formula  space group  method  remark  result
BiAtCl2  C2/m, no. 12  r2SCAN+rVV10  -  volume 36 Å³ per atom
Sn2MoO6  P4_2/mnm, no. 136  r2SCAN+U  -  nearest neighbours (Mo–O) 2.01 Å; nearest neighbours (Sn–O) 2.05 Å
NbPtAl  P6_3/mmc, no. 194  DFT-r2SCAN  -  elastic constant (C11) 326 GPa; elastic constant (C12) 160 GPa; elastic constant (C13) 142 GPa; elastic constant (C33) 259 GPa; elastic constant (C44) 36.1 GPa
CoCu2Al8  C2/m  DFT-r2SCAN  -  permittivity at 633 nm (ε1) -8.4; permittivity at 633 nm (ε2) 31
SrLaAu4  Immm, no. 71  DFT-r2SCAN  -  reflectance (450 nm) 36 %; reflectance (550 nm) 53 %; reflectance (633 nm) 55 %; reflectance (650 nm) 55 %
Y4BS3  Cmmm, no. 65  DFT-r2SCAN  -  shear modulus 63.6 GPa; Young's modulus 155 GPa; Poisson ratio 0.22; density 4.58 g/cm³; hydrostatic bulk modulus 90.6 GPa; universal anisotropy index 0.34
Rb2BiF6  P2_1/c, no. 14  DFT-HSE06  -  sizes of the largest moments within atomic spheres (Bi) 0.15 μB; sizes of the largest moments within atomic spheres (F) 0.13 μB
PbCrVO5  C2/c, no. 15  r2SCAN+U  -  net moment 0.0 μB per atom
Pt(111) (Fm-3m)/CaWO4(112) (I4_1/a), lattice match 2  -  r2SCAN+rVV10 with HSE06 band edges  this method failed a lab check: a barrier's change between two metals on one substrate  electron barrier 2.16 eV; hole barrier 3.42 eV
ScInTeO6  P-31c  DFT-r2SCAN  -  nearest neighbours (Te–O) 1.93 Å; nearest neighbours (Sc–O) 2.10 Å; nearest neighbours (In–O) 2.21 Å
Mg2Pd9As  P4/mmm, no. 123  DFT-r2SCAN  -  states at the Fermi level per eV per atom of its element (Pd 4d) 0.86; states at the Fermi level per eV per atom of its element (As 4s) 0.019; states at the Fermi level per eV per atom of its element (As 4p) 0.33
Ge20Sb29Se7Te44 glass  -  r2SCAN+rVV10  a learned potential made the glass  harmonic heat capacity (500 K) 0.222 J/(g K); harmonic heat capacity (600 K) 0.222 J/(g K)